{"formula": "orthorhombic AlCuNb₂", "sg": "Pmmm, no. 47", "xc": "DFT (r2SCAN)", "unit cell volume (Z = 1) [Å³]": 63.01, "volume per atom [Å³]": 15.75}
{"formula": "hexagonal NiVP", "sg": "P-62m, no. 189", "xc": "DFT (r2SCAN)", "unit cell volume [Å³]": 105.0, "number of formula units Z": 3}